DFT results

We ran HISS on the (010) As1 Mg1 P1 Si1 surface [Cc] (t_film = 16.5 Å) and found that its surface ionisation energy is 6.03 eV. We ran LDA on Ag2 Cu3 Pd1 Sn2 [Pm] (remark: doubtful: it includes the strain energy of another functional's geometry) and found that its formation energy per atom is -0.03 eV atom⁻¹.